Simulation summary

At the PET-OMat-S (machine-learned potential) level, GaPtLaN in P4/nmm, tetragonal shows a mean atomic volume of 18 Å³/atom.
At the r²SCAN+rVV10 level, Li3TeSe3Cl in R3m shows a mean atomic volume of 25 Å³/atom.
At the r²SCAN level, Hf4GaAlC2 in P-6m2 shows a mean atomic volume of 16 Å³/atom.
According to PET-OMat-S (machine-learned potential), CaMg3Hf4Co6 in Pm has a mean atomic volume of 17 Å³/atom.
According to r²SCAN, Li2SnF6 in P-31m has a mean atomic volume of 11 Å³/atom.
According to r²SCAN, IrSbTe in P21/c, monoclinic has a mean atomic volume of 23 Å³/atom.
According to r²SCAN+U, Ni2Ba3O6 in I4/mmm, tetragonal has a mean atomic volume of 15 Å³/atom.
At the rigid-ion Morse (force field) level, Mg3ZnO4 in Pmmm shows a mean atomic volume of 9 Å³/atom.
According to r²SCAN, ordered GeS0.2Te0.8 in Imm2, orthorhombic has a mean atomic volume of 26 Å³/atom.
At the r²SCAN+U+rVV10 level, InMnKI4 in P21/m, monoclinic shows a mean atomic volume of 40 Å³/atom.
At the revTPSS level, Zn4MoHf in F-43m, cubic shows a mean atomic volume of 14 Å³/atom.
According to PET-OMat-S (machine-learned potential), ZrTiCu in Cm has a mean atomic volume of 17 Å³/atom.
At the PET-OMAD-S (machine-learned potential) level, TaPdRhAl in I4/mmm shows a mean atomic volume of 15 Å³/atom.
At the r²SCAN level, Cu3Ni2Co2 in Imm2, orthorhombic (-1.5% uniaxial deformation along [001]) shows a mean atomic volume of 11 Å³/atom.
At the r²SCAN level, YMg5Ag2 in Immm shows a mean atomic volume of 22 Å³/atom.
At the HSE06 level, Bi3Ba6N2 in I4/mmm, tetragonal (-2% uniaxial deformation along [110]) (remark: doubtful: it relaxed to a cell whose proportions differ from the given one's by over 8%) shows a mean atomic volume of 37 Å³/atom.